Computed values

With r²SCAN, we obtain for SrRhSi₂ in Cmcm an energy above hull of 62 meV/atom, a cohesive energy of 4.85 eV/atom, a states at Fermi level of 0.32 per eV per atom, an unenhanced Sommerfeld coefficient of 3.08 mJ/(mol K²) and a density of 5.13 g/cm³.
Calculations on CeYb(PO₄)₂ in C2 with r2SCAN+U yield an energy above hull of 34 meV/atom, a states at Fermi level of 0.82 per eV per atom, an unenhanced Sommerfeld coefficient of 23.2 mJ/(mol K²) and a density of 5.58 g/cm³.